* CdS (P3m1): WC effective mass of electrons 0.12 m_e; vs measured: CdS (phase not stated): electron mass 0.2 m_e (isotropic)
* K₂C₂O₄·H₂O (C2/c, no. 15): r²SCAN effective mass of electrons 5.90 m_e
* InTaF₆ (Fm-3m, no. 225): TASK (remark: doubtful) effective mass of electrons 8.31 m_e
* Rb₂PrSmSe₄ (P2/m, no. 10): r2SCAN+rVV10 effective mass of electrons 0.56 m_e